Calculations on TlFe(SeO$_4$)$_2$ (#148) with r²SCAN+U yield a mean electron mass of 13.00 m_e.
With r2SCAN meta-GGA, we obtain for SrCa$_2$Sc$_6$O$_{12}$ (#147) a mean electron mass of 1.00 m_e.
With HLE16, we obtain for Sc3In3HfSe8 (R-3m) (remark: doubtful) a mean electron mass of 0.84 m_e.
With GGA-PBEsol, we obtain for SrPbH$_2$O$_2$ClBr (#156) (1 + 1 superlattice) a mean electron mass of 0.46 m_e.
With r²SCAN+rVV10, we obtain for C$_{15}$H$_{18}$ClNO (#2) a mean electron mass of 4.60 m_e.
Calculations on ordered LaAl$_{0.5}$Ga$_{0.5}$O$_3$ (#148) with PBEsol+SOC yield a mean electron mass of 1.32 m_e.
Calculations on FrRb$_2$Au$_3$ (#123) with r2SCAN meta-GGA yield a mean electron mass of 0.25 m_e.
With r²SCAN+rVV10, we obtain for CsSrTaS$_4$ (#11) a mean electron mass of 1.50 m_e.
With HLE17, we obtain for ordered Cd$_{0.4}$Mg$_{0.6}$S$_{0.4}$Te$_{0.6}$ (#160) a mean electron mass of 0.31 m_e.
Calculations on ZrH$_2$I$_2$Br$_2$ (#12) with r²SCAN+rVV10 yield a mean electron mass of 0.76 m_e.
With r²SCAN+U, we obtain for CrTiF6 (#2) a mean electron mass of 2.30 m_e.
With GGA-PBEsol, we obtain for YTaN$_2$O (#99) (at 5 GPa) a mean electron mass of 0.20 m_e.
With r2SCAN meta-GGA, we obtain for NaTl$_2$GaF$_6$ (#164) a mean electron mass of 0.65 m_e.
With r2SCAN meta-GGA, we obtain for ordered RbAlAs$_{0.5}$P$_{0.5}$ (#10) (1 + 1 superlattice) a mean electron mass of 0.44 m_e.
Calculations on CsSmO2 (#194) with r²SCAN, without spin-orbit coupling, over all directions yield a mean electron mass of 0.50 m_e.
Calculations on a free-standing 2D crystal of ZrSn$_3$S$_7$Se (#6) (2 layers) with HSE06+D3 yield a mean electron mass of 0.34 m_e.
Calculations on CuAl3P2Se2 (P-4m2) with AM05 yield a mean electron mass of 0.40 m_e.
With r²SCAN+U, we obtain for K2NaUCl6 (P21/c) a mean electron mass of 48.00 m_e.
Calculations on Mg$_2$ZnO$_3$ (#164) with HSE06 with spin-orbit coupling where it matters, over all directions yield a mean electron mass of 0.34 m_e.
With r2SCAN meta-GGA, we obtain for Cs$_2$Pd(SO$_4$)$_2$ (#2) a mean electron mass of 9.40 m_e.
With HSE06 hybrid DFT, we obtain for ordered In$_{0.25}$Ga$_{0.5}$Al$_{0.25}$Sb (#82) a mean electron mass of 0.05 m_e.
Calculations on CuCdSnO$_4$ (#74) with r2SCAN meta-GGA yield a mean electron mass of 0.28 m_e.
With GGA-PBEsol, we obtain for In$_4$GaScN$_6$ (#143) (on the lattice of In4GaAlN6) a mean electron mass of 0.17 m_e.
Calculations on RbBaNpS$_4$ (#107) with r²SCAN+rVV10 yield a mean electron mass of 6.40 m_e.